First-principles data

Within r²SCAN, Ca2Sc2O5 (C2/m) is found to have a unit-cell volume (18 atoms) of 233.9 Å³. Cu3BiSe4 (I-42m) was studied in BEEF-vdW, where its unit-cell volume (16 atoms) equals 397.2 Å³ and its volume per atom equals 24.83 Å³. Within r²SCAN, Na6HCl5 (C2/m) is found to have a unit-cell volume of 505.0 Å³ and a number of atoms in the cell of 24. lanthanum vanadite (Pm-3m) was studied in PBEsol+U, where its unit-cell volume equals 56.66 Å³ and its number of atoms in the cell equals 5. Within MS2, berthierite (FeSb2S4) (Pnma) is found to have a unit-cell volume (Z = 4) of 559.2 Å³. Within GGA-PBE, Al2SbAs (P-4m2) is found to have a unit-cell volume of 106.9 Å³, a number of formula units Z of 1 and a volume per atom of 26.71 Å³. UMn3Na3Se8 (R-3m) was studied in r²SCAN, where its unit-cell volume (hexagonal axes, 45 atoms) equals 1068 Å³. Within r²SCAN, Sn2Cr2AgCuSe8 (Imm2) is found to have a unit-cell volume (28 atoms) of 643.9 Å³. Within GGA-PBEsol, RuSrBa2O6 (Fm-3m) is found to have a unit-cell volume (Z = 4) of 612.7 Å³. Within r²SCAN, Au2GeSe3 (Cm) is found to have a unit-cell volume (24 atoms) of 617.8 Å³ and a volume per atom of 25.74 Å³. Within SOGGA, SrFeCoP2 (I-4m2) is found to have a unit-cell volume of 156.8 Å³ and a number of atoms in the cell of 10. Within GGA-PBEsol, digallium pentatelluride (I4/m) is found to have a unit-cell volume of 419.1 Å³, a number of atoms in the cell of 14 and a volume per atom of 29.93 Å³. Within PET-MAD-S 1.6 (machine-learned potential), RhRbTe2 (R-3m) is found to have a unit-cell volume (hexagonal axes) of 351.4 Å³ and a number of formula units Z of 3. CoHfLa (P4/nmm) was studied in r²SCAN, where its unit-cell volume (6 atoms) equals 130.5 Å³. molybdenum trioxide (Cc) was studied in r²SCAN, where its unit-cell volume (16 atoms) equals 219.3 Å³. ordered Bi2Te2.5Se0.5 (R3m) was studied in r2SCAN+D3(BJ), where its unit-cell volume (hexagonal axes, 30 atoms) equals 1019 Å³.